First-principles data

crystal  space group  system  theory  remark  result
Sc3Pt3Al8  C2/m  -  r2SCAN meta-GGA  -  volume-normalized absorption cross section of a small nanosphere in water (400–700 nm) 14 μm²/μm³; volume-normalized absorption cross section of a small nanosphere in water (700–1350 nm) 4.8 μm²/μm³
CuNiO2  C2/m  -  r²SCAN+U and HSE06  -  position of the strongest infrared absorption band 469 cm-1; intensity of the strongest infrared line 776 km/mol; total IR intensity 2001 km/mol; highest longitudinal-optic (LO) polar mode frequency 624 cm-1
gamma-O7Si2Y2  P21/c, monoclinic  S substitutional on O (site 3 of 4), 7.14% S  HSE06 hybrid DFT  -  calculated largest eigenvalue gap in the neighborhood of the Fermi level 5.960 eV; calculated energy gap between occupied and unoccupied states 5.960 eV
triclinic AsBiCoO5  P-1, triclinic  -  r²SCAN+U  -  elastic modulus c24 3.5 GPa; elastic modulus c25 12.6 GPa; elastic modulus c26 6.7 GPa; elastic modulus c34 6.1 GPa; elastic modulus c35 -13.2 GPa; elastic modulus c36 15.8 GPa
monoclinic ClFeLiMoO4  P21/m, monoclinic  In substitutional on Fe, 1 in 4  r²SCANh  -  calculated largest eigenvalue gap in the neighborhood of the Fermi level 1.225 eV; calculated energy gap between occupied and unoccupied states 0.000 eV; total magnetic moment per cell 11 Bohr magnetons; highest spin magnetic moment among all atomic sites 3.491 Bohr magnetons
yavapaiite-type GeO8P2Sr  C2/m, monoclinic  -  GGA-PBEsol  -  lowest zone-center optical phonon frequency (negative if imaginary) 39.30 cm-1; mean high-frequency relative permittivity 3.015; mean long-wavelength refractive index 1.736
Mn5Si3-type Si3Y5  -  W substitutional on Si, 1 in 12  r2SCAN meta-GGA  -  unit-cell parameter a 8.449 Å; c 6.401 Å; average bond length at the dopant site (11 nearest neighbors) 3.132 Å; change in cell volume per atom 0.069 %
monoclinic Rb8SSeTe2  P2/m, monoclinic  -  HSE06 hybrid DFT  -  formation energy from the elements -1.11 eV atom⁻¹
monoclinic In3N8Sc4Y  C2/m, monoclinic  O substitutional on N (next to 2 In, 2 Sc and 2 Y), 1 in 16  GGA-PBEsol  -  substitution energy -2.59 eV
MnPdGe  P-62m  -  r2SCAN meta-GGA  -  resistivity–mean free path product along the worst axis 19.7 ×10⁻¹⁶ Ω m²; spin polarization of the current 42 %
BaCaCrF7  P21/c  -  r²SCAN+U  -  E(VB) − E(VB−1) in the spin channel of the valence-band maximum 0.00 eV; energy distance to the opposite-spin VBM 1.60 eV
tetragonal Al2Ba3Zn  P4/mmm, tetragonal  -  HISS+SOC  -  calculated bandgap energy 0.00 eV
monoclinic Ga2InP3  P2, monoclinic  neutral Ga vacancy (site 3 of 3), 24-atom cell, from the pure elements  PET-OMat-S (machine-learned potential)  -  formation enthalpy 4.14 eV
cubic CsH6IrKRb  F-43m, cubic  -  BEEF-vdW  -  effective mass of electrons 0.62 mₑ
cubic Ba2O6TaTb  Fm-3m, cubic  -  r2SCAN meta-GGA  4f levels left out  convex hull distance ΔE_hull 0.0 meV/atom; density 7.73 g cm⁻³; heat of formation with spin-orbit effects included -3.455 eV atom⁻¹
Li4Tb3BiS8  R-3m  -  r2SCAN meta-GGA  -  splitting of the top two valence bands 0.64 eV